First-principles data

Compound & Space group & System & Theory & Remark & Result & experimental value \\
\hline
Cu3GaAl2Se6 & C2 & Si on Al's site, site 2a at 0 0.5 0 & HSE06 & - & ε(+/-) − E$_{v}$ 1.77 eV; E$_{c}$ − ε(+/-) 0.14 eV & - \\
Sc5SeS4 & R-3m & - & MACE-MPA-0 (machine-learned potential) & without LO-TO splitting & maximum zone-center phonon frequency (no LO-TO splitting) 304 1/cm & - \\
ordered In$_{0.25}$Al$_{0.75}$P$_{0.75}$As$_{0.25}$ & P3m1 & same cell size and shape as GaAl$_{3}$P$_{3}$As & DD-RSH-CAM & - & theoretical lowest direct band-gap energy E$_{dir}$ 2.583 eV & - \\
zirconium tungsten phosphate & Pbcn & - & r2SCAN & - & clamped-ion dielectric permittivity ε(∞) 3.04; ε$_{ion}$ 5.73; index of refraction 1.74; birefringence δ 0.041; below-gap reflectance 0.073; electronic polarisability 26.0 Å³ per formula unit & - \\
BiSb3Te4I4 & P3m1 & - & rVV10 & - & volume per atom 37.7 Å^3/atom & - \\
V$_{4}$SiSb$_{2}$ & I4/mcm & - & r2SCAN & - & V-site μ$_{spin}$ magnitude (incl. SOC) 1.49 μB & - \\
Nd(NO3)3·6H2O & P-1 & - & r2SCAN+rVV10 & - & electron effective mass along a direction 8° from [100] 13 m₀; effective mass of electrons (12° from the normal to the a–c plane) 34 m₀; effective electron mass at 10° to the c direction 41 m₀ & - \\
Ba2CoO4 & P21/c & - & r2SCAN+U & - & effective electron mass in the b direction 3.1 m₀; electron mass parallel to the c-axis 31 m₀ & - \\
C$_{5}$H$_{5}$CuN$_{3}$O$_{5}$ & Pnma & - & r2SCAN+rVV10 & - & compression modulus 34 GPa & - \\
rubidium nickel chloride & P6$_{3}$/mmc & - & HSE06 & - & largest sphere-integrated Ni moment magnitude 1.68 μB & ordered moment 1.5 μB (hexagonal, for Ni, 4.2 K) \\
Pb$_{6}$WO$_{12}$B$_{2}$ & Cmcm & - & r2SCAN+rVV10 & - & main component V$_{zz}$ of the EFG tensor at W 8.85 ×10²¹ V/m²; (V$_{xx}$ − V$_{yy}$)/V$_{zz}$ at the W site 0.24; main component V$_{zz}$ of the EFG tensor at B 2.65 ×10²¹ V/m²; (V$_{xx}$ − V$_{yy}$)/V$_{zz}$ at the B site 0.11; abs(C$_{Q}$) for B 2.60 MHz; highest nuclear quadrupole resonance frequency of boron 1.30 MHz & - \\
Sr$_{2}$VO$_{9}$P$_{2}$ & Cc & - & r2SCAN+U & - & Pugh's ratio B/G 1.87; speed of longitudinal sound waves 6.54 km s⁻¹; shear-wave speed c$_{s}$ 3.65 km s⁻¹; mean sound speed 4.06 km s⁻¹; Θ$_{D}$ 528 K; theoretical minimum κ$_{L}$ 1.5 W m⁻¹ K⁻¹ & - \\
AlYSe$_{3}$ & Ama2 & - & r2SCAN+rVV10 & - & crystallographic density D$_{x}$ 4.06 g/cm^3; energy relative to the most stable decomposition products 35 meV atom⁻¹; E$_{coh}$ per atom 4.80 eV/atom & - \\
Pr2Sm2O4Se3 & Amm2 & - & r2SCAN & - & Pr 5d electron count per atom (filled states) 1.4; occupied Pr 5d band centre relative to the VBM -3.29 eV; Sm 5d electron count per atom (filled states) 1.3; occupied Sm 5d band centre relative to the VBM -3.34 eV; O 2p electron count per atom (filled states) 4.8; occupied O 2p band centre relative to the VBM -3.09 eV & - \\
CoNi$_{6}$Ru$_{5}$ & Immm & - & PET-OMat-S (machine-learned potential) & - & volume per atom 12.1 Å^3/atom & - \\
TaScSr$_{2}$S$_{6}$ & P2$_{1}$/c & valence-band holes & r2SCAN + SOC & The undoped crystal's own electrons and holes change the coefficient by 10 μV/K or more up to 10¹⁸ per cm³ at 900 K, and the second set's often at heavier doping and lower temperature too. Those values hang on the gap, and on giving electrons and holes the same relaxation time. r2SCAN usually makes a gap too narrow. HSE06 gives these bands a gap of 1.62 eV & (PF/τ)_max (300 K, abs(S) ≥ 100 μV/K) 4.7 ×10¹⁰ W/(m K² s) & - \\
AgSr$_{5}$Ba & P2$_{1}$/m & - & r2SCAN & - & average atomic basin volume of barium from Bader analysis 56.4 Å³; average atomic basin volume of strontium from Bader analysis 45.8 Å³; average atomic basin volume of silver from Bader analysis 60.4 Å³ & - \\
Cd5TeS4 & R3m & - & HSE06 + SOC & - & Seebeck coefficient α at 300 K without doping -183 μV K⁻¹; Seebeck coefficient α at 600 K without doping -121 μV K⁻¹; Seebeck coefficient α at 900 K without doping -107 μV K⁻¹ & - \\
CdMn2I6 & C2/m & - & HSE06 & - & theoretical minimum direct band gap 3.30 eV; bandgap calculated with spin–orbit coupling (SOC) 3.11 eV & - \\
MnFeAl2 & Pmmm & (110) surface, ending in MnFeAl2 over MnFeAl2 & r2SCAN & - & directionally averaged tensile surface stress 1.0 N/m & - \\
interface of Hg$_{0.5625}$Cd$_{0.1875}$Mg$_{0.25}$Se with Hg$_{0.375}$Cd$_{0.4375}$Mg$_{0.1875}$S$_{0.625}$Te$_{0.375}$, strained to GaSb (001) & - & - & HSE06 + SOC & - & electron barrier from Hg$_{0.5625}$Cd$_{0.1875}$Mg$_{0.25}$Se into Hg$_{0.375}$Cd$_{0.4375}$Mg$_{0.1875}$S$_{0.625}$Te$_{0.375}$ 0.317 eV; hole barrier from Hg$_{0.5625}$Cd$_{0.1875}$Mg$_{0.25}$Se into Hg$_{0.375}$Cd$_{0.4375}$Mg$_{0.1875}$S$_{0.625}$Te$_{0.375}$ -0.187 eV; theoretical bandgap of Hg$_{0.5625}$Cd$_{0.1875}$Mg$_{0.25}$Se 0.846 eV; theoretical bandgap of Hg$_{0.375}$Cd$_{0.4375}$Mg$_{0.1875}$S$_{0.625}$Te$_{0.375}$ 0.975 eV & - \\
TcCsH$_{2}$F$_{8}$ & P$\bar{1}$ & - & r2SCAN & - & valence band effective density of states N$_{v}$ at 300 K 2e+21 cm⁻³; ΔE to next VB (same spin) 0.04 eV; E$_{VBM}$ − E$_{VBM}$(opposite spin) 2.45 eV & - \\
MnW$_{3}$ & Cmmm & - & r2SCAN+rVV10 & - & density of states within about 0.2 eV of the Fermi energy 0.611 states/eV per atom; mean magnitude of the group velocity on the Fermi surface 4.846 10⁵ m/s; spin polarisation near the Fermi level -3.53 %; maximum spin magnetic moment on a single atom 2.805 μB & - \\
C$_{8}$H$_{18}$F$_{6}$O$_{6}$P$_{2}$S$_{2}$ & R$\bar{3}$m & - & r2SCAN+rVV10 & - & theoretical minimum direct band gap 5.64 eV & - \\
AlPt$_{3}$Mn$_{2}$ & Cmmm & - & r2SCAN & - & volume per atom 14.6 Å^3/atom & - \\
GaRuMn$_{2}$N & P4/mmm & - & r2SCAN & - & crystallographic density D$_{x}$ 7.866 g/cm^3; ⟨d$_{NN}$⟩ 2.135 Å; lattice parameter a 3.918 Å; cell length c 4.053 Å; ⟨d$_{NN}$⟩ (Ru site, 2-fold coordination) 2.026 Å & - \\
alpha-zirconium diiodide & P2$_{1}$/m & oxygen-for-iodine substitution, Wyckoff position 2e at (0.95, 0.25, 0.65) & r2SCAN+rVV10 with HSE06 band edges & further charges may be stable & unpaired-electron count n$_{unp}$ at a net charge of +1 0.00; unpaired-electron count n$_{unp}$ at a net charge of 0 1 & - \\
Pu$_{2}$ScCs$_{3}$Te$_{6}$ & C2/m & - & HSE06 & - & theoretical minimum direct band gap 1.79 eV & - \\
SnSc$_{2}$P & R$\bar{3}$m & (10$\bar{1}$4)-oriented surface & r2SCAN & - & surface energy 0.84 J m⁻² & - \\
ilmenite-type lithium niobate & R$\bar{3}$ & nitrogen-for-oxygen substitution, optimal growth conditions for forming the defect & r2SCAN with HSE06 band edges & further charges may be stable & defect formation energy of the +3 charge state for E$_{F}$ at the valence band edge -4.37 eV; defect formation energy of the +1 charge state for E$_{F}$ at the valence band edge 1.01 eV; defect formation energy of the 0 charge state for E$_{F}$ at the valence band edge 2.97 eV; defect formation energy of the -1 charge state for E$_{F}$ at the valence band edge 5.12 eV & - \\
SnNi$_{3}$Li$_{4}$O$_{8}$ & C2/m & - & r2SCAN+U & - & O 2p electron count per atom (filled states) 5.1; occupied O 2p band centre relative to the VBM -3.20 eV & - \\
ordered Mg$_{0.25}$Cd$_{0.75}$Se$_{0.25}$Te$_{0.75}$ & P3m1 & uniaxial [11$\bar{2}$0] strain of +0.75% & HSE06 & without LO-TO splitting & maximum zone-center phonon frequency (no LO-TO splitting) 263 1/cm & - \\